Simulation summary

1. triclinic GaPSeS₃ (space group P1, no. 1), Se-on-Ga antisite defect (Se_Ga): DD-RSH-CAM charge-state transition level (0/-) referenced to the VBM 1.63 eV, charge-state transition level (0/-) under the CBM 2.04 eV
2. zinc-blende GaSb (space group F4̄3m, no. 216), Ga–vacancy complex (Ga_Sb–V_Sb): DFT (r2SCAN) (remark: Ga_Sb–v_Sb(-3) can rearrange into a lower defect; the host may rearrange around Ga_Sb–v_Sb(-3); Ga_Sb–v_Sb can rearrange into a lower defect) charge-state transition level (-/3-) referenced to the VBM 0.45 eV